Calculated properties

Calculations on Ba3SnTi2O9 [P4/mmm] with MACE-MPA-0 (machine-learned potential) yield a volume of the unit cell (15 atoms) of 203.9 Å³.
With SevenNet-l3i5 (machine-learned potential), we obtain for CeZnPb [P6<sub>3</sub>/mmc, hexagonal] a unit-cell volume of 152.4 Å³, a number of atoms in the cell of 6 and a volume per atom of 25.39 Å³.